Crystal & Method & Relative energy of the zinc-blende phase [meV/atom] \\
\hline
NaCl-type mercury polonide & r2SCAN meta-GGA & -93 \\